DFT results

formula & space group & system & method & maximum phonon energy [meV] \\
\hline
magnesium telluride (MgTe) & F-43m & electrons in the conduction band & PBEsol on HSE06 bands + spin-orbit coupling & 36 \\
In2Sr & P63/mmc & - & DFT (r2SCAN) & 20 \\
β-Nb2C & P-31m & - & DFT (r2SCAN) & 83 \\
InHfCu2 & Fm-3m & - & PBEsol + spin-orbit coupling & 24 \\
zinc-blende indium phosphide & - & electrons in the conduction band & PBEsol on HSE06 bands & 42 \\
MgY2Ge2 & P4/mbm & - & DFT (r2SCAN) & 32 \\
Ti4As3 & I-43d & - & DFT (r2SCAN) & 34 \\